Q: What does DFT-r2SCAN give for MgAgAs (Pnma)?
A: The average Bader volume of Mg is 6.7 Å³, the average Bader volume of Ag is 20.1 Å³ and the average Bader volume of As is 30.2 Å³.

Task: estimate the r2SCAN+U result for ZnCoFe4O8 (R3m).
Answer: average Bader volume of Zn 8.4 Å³, average Bader volume of Co 11.0 Å³, average Bader volume of Fe 8.0 Å³ and average Bader volume of O 12.3 Å³

Task: estimate the DFT-r2SCAN result for ZnGa2TeO6 (C2/c).
Answer: average Bader volume of Zn 9.2 Å³, average Bader volume of Ga 8.7 Å³, average Bader volume of Te 14.7 Å³ and average Bader volume of O 13.2 Å³

Task: estimate the DFT-r2SCAN result for Cu2HgSiSe3S (Cm).
Answer: average Bader volume of Cu 14.8 Å³, average Bader volume of Hg 25.1 Å³, average Bader volume of Si 8.6 Å³, average Bader volume of Se 28.2 Å³ and average Bader volume of S 25.1 Å³